Crystal	Symmetry	Functional	Result
cesium uranium oxide Cs₂UO₄	I4/mmm	HSE06	conventional cell volume 291.8 Å³; number of atoms in the cell 14
Ga3BP4	P-43m	PET-MAD-S 1.6 (machine-learned potential)	conventional cell volume (Z = 1) 142.2 Å³
Os4Al	I4/m	r2SCAN	conventional cell volume 140.9 Å³; number of atoms in the cell 10
Fe	I4/mmm	PBEsol	conventional cell volume (2 atoms) 20.34 Å³